- C₁₄H₁₆FN₅O₃ in P1̄, No. 2: r2SCAN+rVV10 E(VB) − E(VB−1) 0.03 eV
- P-3m1 MgCl2(0001) on R-3m YOF(0001): r2SCAN+rVV10 separation work 0.326 J m-2, minimum atom–atom distance between film and substrate 3.19 Å, interface dipole potential -0.418 eV
- Sr₃Ga₂P₄ in C2/c, No. 15, vacant gallium site (VGa): r2SCAN with HSE06 band edges ZPL for capture of a valence-band hole (initial charge state 0) 0.92 eV, Franck-Condon shift dFC for capture of a hole by a center of charge 0 0.60 eV, average phonon energy ⟨ħω⟩ for hole trapping at a defect of charge 0 19 meV, lower-bound Huang-Rhys factor for capture of a hole by the defect with charge 0 32.0, classical barrier for nonradiative hole capture in charge state 0 0.04 eV
- Na₄ZnP₂ in R3̄m, No. 166: DFT (LDA) calculated band-gap energy 0.8 eV
- Ti₄MoC₄ in I4/m, No. 87: DFT (r2SCAN) interband ε2 at 0.5 eV 61, interband ε2 at 0.75 eV 41, interband ε2 at 1 eV 23, interband ε2 at 1.25 eV 18, interband ε2 at 1.5 eV 17, interband ε2 at 2 eV 17
- V2CrRuN4 in P3m1: RPA@r2SCAN E_form -0.5 eV atom⁻¹
- Ta2Nb2CN in P3m1, +2% biaxial strain in the (0001) plane: DFT (LDA) density of states within about 0.2 eV of the Fermi energy 0.397 states/eV per atom, strain energy 16.49 meV atom⁻¹, average in-plane normal stress (+ tensile, − compressive) 9.651 GPa
- Cd(0001)/TiB(101) (FeB structure) interface: r2SCAN+rVV10 ideal work of separation (W_sep) 2.09 J m-2, interfacial work of adhesion (bounded above by 2γ of the metal) 0.92 J m-2, Young's contact angle 0 deg, metal–substrate distance 1.74 Å
- ordered W₀.₇₅Mo₀.₂₅Te₂ in P6̄m2, No. 187: r2SCAN+rVV10 and r2SCAN (remark: signs depend on the cell's orientation) d22 coefficient -0.4 pC/N
- zinc-blende ZnS in F-43m, Ag on Zn's site next to a vacancy of Zn: hybrid DFT (HSE06) (remark: Ag_Zn–v_Zn can rearrange into a lower defect) total spin moment for q = -1 0 Bohr magnetons, total spin moment for q = -2 1 Bohr magnetons, total spin moment for q = -3 0 Bohr magnetons
- SrCa2S3 in P-3m1: DFT (r2SCAN) atomic volume 25 A^3/atom
- BaAu in Pnma, No. 62, (100) surface plane, Ba termination above Au: DFT (r2SCAN) WF 2.0 eV